Simulation summary

| formula | space group | functional | distance to the convex hull [meV per atom] | cohesive energy [eV atom⁻¹] | total DOS at the Fermi energy [per eV per atom] | γ_band [mJ/(mol K²)] | mass density [g/cm^3] | E_form (SOC) [eV atom⁻¹] |
|---|---|---|---|---|---|---|---|---|
| Rb3La2PaS6 | C2/m, No. 12 | r2SCAN+rVV10 | 33 | 5.04 | 0.50 | 14.3 | 4.51 | -2.014 |